{"compound": "SrSi6N8", "space_group": "Imm2", "system": "C-on-N substitution, site 4d at 0 0.32 0.14", "method": "r2SCAN with HSE06 band edges", "(0/+1) charge transition level above the VBM [eV]": 0.49, "(0/+1) charge transition level below the CBM [eV]": 3.96, "(−1/0) charge transition level above the VBM [eV]": 1.64, "(−1/0) charge transition level below the CBM [eV]": 2.82}
{"compound": "(100)-oriented TiV6Mn2 surface", "space_group": "C2/m", "system": "17.6 Å film", "method": "DFT (PBEsol)", "surface energy [J m⁻²]": 3.38}